{"formula": "Co3Pt6CuNi2", "sg": "C2/m", "xc": "MACE-MPA-0 (machine-learned potential)", "cell volume V [Å³]": 330.2, "number of atoms in the cell": 24}
{"formula": "MgHfN2", "sg": "R-3m", "xc": "HSE06", "cell volume (hexagonal axes, Z = 3) [Å³]": 133.0, "volume per atom [Å³]": 11.08}